DFT results

## rhombohedral perovskite HgTiO3 in R-3c, No. 167, valence-band holes
r2SCAN with spin–orbit coupling results
thermoelectric power at 600 K and a carrier density of 1e+18 cm⁻³: 741 μV K⁻¹
thermoelectric power at 600 K and a carrier density of 1e+19 cm⁻³: 542 μV K⁻¹
thermoelectric power at 600 K and a carrier density of 1e+20 cm⁻³: 346 μV K⁻¹
thermoelectric power at 600 K and a carrier density of 1e+21 cm⁻³: 168 μV K⁻¹

## tetragonal Ag2MgSiS4 in I-4, No. 82, valence-band holes
r2SCAN with spin–orbit coupling results
thermoelectric power at 600 K and a carrier density of 1e+18 cm⁻³: 749 μV K⁻¹
thermoelectric power at 600 K and a carrier density of 1e+19 cm⁻³: 551 μV K⁻¹
thermoelectric power at 600 K and a carrier density of 1e+20 cm⁻³: 354 μV K⁻¹
thermoelectric power at 600 K and a carrier density of 1e+21 cm⁻³: 169 μV K⁻¹

## LaS2 in Pnma, electrons
HSE06 with spin–orbit coupling results
thermoelectric power at 600 K and a carrier density of 1e+18 cm⁻³: -464 μV K⁻¹
thermoelectric power at 600 K and a carrier density of 1e+19 cm⁻³: -270 μV K⁻¹
thermoelectric power at 600 K and a carrier density of 1e+20 cm⁻³: -101 μV K⁻¹

## hexagonal RbZnBe3F9 in P-6c2, No. 188, valence-band holes
HSE06 with spin–orbit coupling results
remark: The holes are so heavy that they may hop rather than move in bands, which the calculation assumes
thermoelectric power at 600 K and a carrier density of 1e+18 cm⁻³: 838 μV K⁻¹
thermoelectric power at 600 K and a carrier density of 1e+19 cm⁻³: 640 μV K⁻¹
thermoelectric power at 600 K and a carrier density of 1e+20 cm⁻³: 441 μV K⁻¹
thermoelectric power at 600 K and a carrier density of 1e+21 cm⁻³: 240 μV K⁻¹

## orthorhombic Ca2Ge, electron carriers
HSE06 with spin–orbit coupling results
thermoelectric power at 600 K and a carrier density of 1e+18 cm⁻³: -502 μV K⁻¹
thermoelectric power at 600 K and a carrier density of 1e+19 cm⁻³: -312 μV K⁻¹
thermoelectric power at 600 K and a carrier density of 1e+20 cm⁻³: -169 μV K⁻¹
thermoelectric power at 600 K and a carrier density of 1e+21 cm⁻³: -76 μV K⁻¹

## ullmannite-type IrSbSe in P213, holes
r2SCAN with spin–orbit coupling results
thermoelectric power at 600 K and a carrier density of 1e+18 cm⁻³: 653 μV K⁻¹
thermoelectric power at 600 K and a carrier density of 1e+19 cm⁻³: 456 μV K⁻¹
thermoelectric power at 600 K and a carrier density of 1e+20 cm⁻³: 263 μV K⁻¹
thermoelectric power at 600 K and a carrier density of 1e+21 cm⁻³: 106 μV K⁻¹

## orthorhombic ordered Ba1.5Sr0.5Sn in Ibam, No. 72, electron carriers
r2SCAN with spin–orbit coupling results
remark: The undoped crystal's own electrons and holes change the coefficient by 10 μV/K or more up to 10¹⁸ per cm³ at 300 K, up to 10¹⁹ at 600 K and up to 10²⁰ at 900 K, and the second set's often at heavier doping and lower temperature too. Those values, of which some even have their sign reversed, hang on the gap, and on giving electrons and holes the same relaxation time. r2SCAN usually makes a gap too narrow
thermoelectric power at 600 K and a carrier density of 1e+18 cm⁻³: -53 μV K⁻¹
thermoelectric power at 600 K and a carrier density of 1e+19 cm⁻³: -223 μV K⁻¹
thermoelectric power at 600 K and a carrier density of 1e+20 cm⁻³: -222 μV K⁻¹

## tetragonal ordered Cd0.5Zn0.5Te in P-4m2, No. 115, valence-band holes
HSE06 with spin–orbit coupling results
thermoelectric power at 600 K and a carrier density of 1e+18 cm⁻³: 544 μV K⁻¹
thermoelectric power at 600 K and a carrier density of 1e+19 cm⁻³: 350 μV K⁻¹
thermoelectric power at 600 K and a carrier density of 1e+20 cm⁻³: 177 μV K⁻¹
thermoelectric power at 600 K and a carrier density of 1e+21 cm⁻³: 58 μV K⁻¹

## γ-B, electron carriers
r2SCAN with spin–orbit coupling results
thermoelectric power at 600 K and a carrier density of 1e+18 cm⁻³: -656 μV K⁻¹
thermoelectric power at 600 K and a carrier density of 1e+19 cm⁻³: -458 μV K⁻¹
thermoelectric power at 600 K and a carrier density of 1e+20 cm⁻³: -264 μV K⁻¹
thermoelectric power at 600 K and a carrier density of 1e+21 cm⁻³: -96 μV K⁻¹

## Ta2Mo2O11 in R-3m, electrons
HSE06 with spin–orbit coupling results
thermoelectric power at 600 K and a carrier density of 1e+18 cm⁻³: -566 μV K⁻¹
thermoelectric power at 600 K and a carrier density of 1e+19 cm⁻³: -370 μV K⁻¹
thermoelectric power at 600 K and a carrier density of 1e+20 cm⁻³: -188 μV K⁻¹
thermoelectric power at 600 K and a carrier density of 1e+21 cm⁻³: -82 μV K⁻¹

## rankinite (Ca3Si2O7), electron carriers
r2SCAN with spin–orbit coupling results
thermoelectric power at 600 K and a carrier density of 1e+18 cm⁻³: -505 μV K⁻¹
thermoelectric power at 600 K and a carrier density of 1e+19 cm⁻³: -309 μV K⁻¹
thermoelectric power at 600 K and a carrier density of 1e+20 cm⁻³: -132 μV K⁻¹

## MgHgSe2 in Pmn21, holes
HSE06 with spin–orbit coupling results
thermoelectric power at 600 K and a carrier density of 1e+18 cm⁻³: 586 μV K⁻¹
thermoelectric power at 600 K and a carrier density of 1e+19 cm⁻³: 388 μV K⁻¹
thermoelectric power at 600 K and a carrier density of 1e+20 cm⁻³: 193 μV K⁻¹
thermoelectric power at 600 K and a carrier density of 1e+21 cm⁻³: 60 μV K⁻¹